| Formula | Symmetry | Functional | Result |
|---|---|---|---|
| SnAu<sub>2</sub>Ag<sub>9</sub> | P4/mmm | r²SCAN | volume of the unit cell 213.8 Å³; number of atoms in the cell 12 |
| Sc<sub>4</sub>Ag<sub>3</sub>NaS<sub>8</sub> | P-3m1 | r²SCAN+rVV10 | volume of the unit cell (Z = 1) 307.0 Å³; volume per atom 19.19 Å³ |